DFT results

According to Stillinger-Weber (force field), HgSe (space group Pmmn) has a unit cell volume (Z = 6) of 387.2 Å³.
At the r²SCAN level, SrCa3Cu4 (space group P3m1) shows a unit cell volume of 220.7 Å³, a number of atoms in the cell of 8 and a volume per atom of 27.58 Å³.